HSEsol gives SrH₄O₂Cl₂ [C2/m, monoclinic] (remark: doubtful: it relaxed to a cell whose proportions differ from the given one's by over 8%) a cell volume of 327.2 Å³ and a number of formula units Z of 2.

PBEsol predicts that CuZn₂O₃ [Cm, monoclinic] has a unit cell volume of 279.0 Å³, a number of atoms in the cell of 24 and a volume per atom of 11.62 Å³.

MACE-MPA-0 (machine-learned potential) predicts that CsSmO2 [R-3m] has a cell volume V (hexagonal axes, 12 atoms) of 241.5 Å³.

r2SCAN+rVV10 predicts that Li₂PdBr₅ [Cmcm, orthorhombic] has a unit cell volume of 820.2 Å³ and a number of formula units Z of 4.

r2SCAN predicts that Sc3Zr3IrTe2 [P-62m] has a cell volume V (9 atoms) of 198.9 Å³ and a volume per atom of 22.10 Å³.

r2SCAN+D3(BJ) predicts that AuPO₄ [C2/c, monoclinic] has a cell volume of 325.2 Å³, a number of formula units Z of 4 and a volume per atom of 13.55 Å³.

HSEsol predicts that ZnBeSe₂ [I4̄2d, tetragonal] has a volume of the unit cell (16 atoms) of 309.3 Å³.

r2SCAN+D3(BJ)-ATM+SOC gives BiInS₃ [Cmc2₁, orthorhombic] a volume of the unit cell (20 atoms) of 538.7 Å³.